1. Na<sub>5</sub>NpO<sub>6</sub> [C2/m, no. 12], +2.25% biaxial strain in the (100) plane: r2SCAN meta-GGA lowest zone-centre optic mode frequency (negative when imaginary) 47.26 1/cm, relative permittivity ε<sub>r</sub> (electronic contribution, averaged over directions) 3.171, mean long-wavelength refractive index 1.781
2. NaMgSb [F-43m, no. 216]: BEEF-vdW lowest zone-centre optic mode frequency (negative when imaginary) 161.1 1/cm